Simulation summary

Within r2SCAN meta-GGA, titanium cobalt silicide (TiCoSi) in P-62m (+2.4% uniaxial deformation along [11-20], cell otherwise fixed) is found to have a frequency of the lowest Γ-point optical mode (negative values denote imaginary frequencies) of 96.12 1/cm.

F substituting for O (site 3 of 3) in Ba2YFe3O8 in P4/mmm (12.5% F) was studied in r2SCAN meta-GGA (remark: not the ground state), where its average DOS within approximately ±0.4 eV of the Fermi level equals 0.266 states/eV per atom, its electron spin polarization in an energy window around E_F equals -86.09 %, its total spin magnetic moment of the cell equals 13.54 μB and its largest local magnetic moment (spin contribution) equals 3.753 μB.

Within r2SCAN meta-GGA, intermetallic Ca5RhPd2 in Pbam is found to have a Bader partial charge averaged over Ca sites of 1.26 e, a Bader partial charge averaged over Rh sites of -2.46 e and a Bader partial charge averaged over Pd sites of -1.91 e.

Li2SbTe in Amm2 was studied in HSE06 hybrid DFT, where its average DOS within approximately ±0.2 eV of the Fermi level equals 0.238 states/eV per atom and its mean magnitude of the group velocity on the Fermi surface equals 11.81 10⁵ m/s.

radium silver oxide (Ra2Ag2O5) in Pna2_1 was studied in r2SCAN+U+rVV10, where its rigidity modulus equals 15 GPa and its E-modulus equals 41 GPa.

Within r2SCAN+rVV10, manganese niobium sulfide (MnNbS4) in P2/m is found to have an elastic stiffness C44 of 6.8 GPa, an elastic stiffness C55 of 5.3 GPa, an elastic stiffness C66 of 41.4 GPa, an elastic stiffness C15 of 1.7 GPa, an elastic stiffness C25 of 0.3 GPa and an elastic stiffness C35 of 0.2 GPa.

C2/c clinoferrosilite (ferrous metasilicate) was studied in r2SCAN+U, where its elastic stiffness C46 equals 2.5 GPa.

lithium tin antimonide (Li4SnSb2) in R-3m was studied in r2SCAN meta-GGA, where its heat of formation equals -0.51 eV per atom.

intermetallic Y4ZrCu5 in P4/mmm was studied in r2SCAN meta-GGA, where its real part of the dielectric constant at a wavelength of 633 nm equals -3.3 and its imaginary part of the dielectric function at 633 nm equals 8.1.

The (110) surface of rubidium tellurite (Rb2TeO3) in C2/m (terminated by O over Te, Rb and O, from the bulk band edges) was studied in r2SCAN meta-GGA, where its surface electron affinity (EA) equals 1.29 eV.

Within DFT-LDA, strontium scandium oxide (Sr2Sc2O5) in C2/m (remark: doubtful: it includes the strain energy of another functional's geometry) is found to have a heat of formation of -3.71 eV per atom.

intermetallic Ta5Ni in C2/m was studied in r2SCAN meta-GGA (remark: without LO-TO splitting), where its highest-frequency Γ mode without LO–TO splitting equals 186 1/cm.

Within BEEF-vdW, intermetallic BaZnGa2Al in I-4m2 is found to have an atomic volume of 23.0 Å³/atom.

Within r2SCAN+rVV10, TaC(100)/SrTe(100) (remark: this method failed a lab check: work of separation) is found to have an interfacial work of separation of 0.67 J/m².

Within phonons at Γ and the response to a field (r2SCAN), ordered Sr0.5Ca0.5O2 in C2 is found to have a static permittivity entered in the AMSET transport calculation of 8.3 and an effective polar phonon energy of 52 meV.

In3GeO6 in Cmc2_1 (temperature: 300 K) was studied in r2SCAN meta-GGA, where its frequency ω at which the normalized cumulative κ_L reaches 50% equals 50 1/cm and its frequency ω at which the normalized cumulative κ_L reaches 90% equals 136 1/cm.

Within r2SCAN meta-GGA, barium orthogermanate (Ba2GeO4) in Pna2_1 is found to have a rigidity modulus of 31.0 GPa, an E-modulus of 80.6 GPa, a Poisson's ratio of 0.30, a theoretical density of 5.72 g/cm3, an incompressibility K of 64.7 GPa and a universal anisotropic index of 0.55. Experimentally, Ba2GeO4 (orthorhombic, Pnma) has a density of 5.71 g/cm³.

Within r2SCAN+rVV10, C9H4BrN3S2 in P2_1/c is found to have a C 2p orbital occupancy per atom of 2.6, a band center ε_2p − E_VBM of occupied C states of -5.28 eV, a H 1s orbital occupancy per atom of 0.7, a band center ε_1s − E_VBM of occupied H states of -6.38 eV, a N 2p orbital occupancy per atom of 3.5 and a band center ε_2p − E_VBM of occupied N states of -4.11 eV.

Within r2SCAN+rVV10, Nb2B3(010)/CoSn2(101) is found to have an interfacial work of separation of 3.06 J/m², a shortest distance across the interface of 2.55 Å and a Φ(Nb2B3) − Φ(CoSn2) of -0.14 eV.

intermetallic SrMg3Rh2 in P6/mmm was studied in r2SCAN meta-GGA, where its elastic stiffness C11 equals 106 GPa, its elastic stiffness C12 equals 44.4 GPa, its elastic stiffness C13 equals 46.7 GPa, its elastic stiffness C33 equals 102 GPa and its elastic stiffness C44 equals 32.1 GPa.

La4PdCu3 in Pmm2 was studied in r2SCAN meta-GGA, where its rigidity modulus equals 10 GPa and its E-modulus equals 27 GPa.

Within r2SCAN meta-GGA, Hf2Co2Ag in P4/mbm is found to have an a-axis lattice constant of 7.164 Å, a c of 3.078 Å, a theoretical density of 12.25 g/cm3 and an average nearest-neighbor distance ⟨d_NN⟩ of 2.625 Å.

Within r2SCAN+rVV10, BaIrAs in P213 is found to have a Ba 5p orbital occupancy per atom of 6.0, a centroid of the occupied Ba 5p PDOS (E_F = 0) of -13.45 eV, an Ir 5d orbital occupancy per atom of 8.4, a centroid of the occupied Ir 5d PDOS (E_F = 0) of -2.38 eV, an As 4s orbital occupancy per atom of 1.7 and a centroid of the occupied As 4s PDOS (E_F = 0) of -11.48 eV.

InGaO3(10-12)/cubic GaN(110) was studied in r2SCAN+rVV10, where its interfacial work of separation equals 2.44 J/m², its shortest distance across the interface equals 1.86 Å and its interface dipole equals 1.50 eV.

Within r2SCAN meta-GGA, intermetallic Pd6In5Ga in Cmmm is found to have an absorption cross section per unit volume of a small sphere in water from 400 to 700 nm of 28 μm²/μm³ and an absorption cross section per unit volume of a small sphere in water from 700 to 1350 nm of 4.0 μm²/μm³.

Ti3Bi in Pm-3n was studied in r2SCAN meta-GGA, where its Drude plasma frequency equals 2.70 eV, its √⟨v_F²⟩ equals 3.25 ×10⁵ m/s, its product of resistivity and mean free path equals 22.8 ×10⁻¹⁶ Ω m² and its transport spin polarization equals 16 %.

The (01-12) surface of sodium gallium arsenide (NaGa2As2) in R-3m was studied in r2SCAN meta-GGA, where its electron work function equals 3.55 eV.

Ca3Y7Ge6 in P312 was studied in r2SCAN meta-GGA, where its theoretical density equals 4.76 g/cm3, its decomposition energy ΔE_d (compound minus competing phases) equals 17 meV atom⁻¹, its cohesive energy E_c equals 4.52 eV per atom and its DOS at the Fermi level equals 0.11 per eV per atom.

AgAl2O2(AsO4) in C2/c was studied in r2SCAN meta-GGA, where its Ag 4d orbital occupancy per atom equals 9.9, its band center ε_4d − E_VBM of occupied Ag states equals -1.13 eV, its Al 3p orbital occupancy per atom equals 0.7, its band center ε_3p − E_VBM of occupied Al states equals -4.46 eV, its As 4s orbital occupancy per atom equals 0.5 and its band center ε_4s − E_VBM of occupied As states equals -10.06 eV.

Within DFT-LDA, intermetallic LiAlSn in F-43m (at the lattice parameters of LiAlGe) is found to have a VRH Poisson's ratio of 0.332, a v_L (polycrystal) of 5.834 km/s, a polycrystalline shear wave velocity of 2.928 km/s and a Debye temperature Θ_D from the average sound velocity of 378.6 K.

Cs2PtC18H18Cl6 in P-3m1 was studied in r2SCAN+rVV10, where its atomic volume equals 11.7 Å³/atom.

Within r2SCAN meta-GGA, vanadium manganese boride (VMnB3) in Cmcm is found to have a theoretical density of 5.73 g/cm3, a decomposition energy ΔE_d (compound minus competing phases) of -2 meV atom⁻¹, a cohesive energy E_c of 5.97 eV per atom and a DOS at the Fermi level of 0.33 per eV per atom.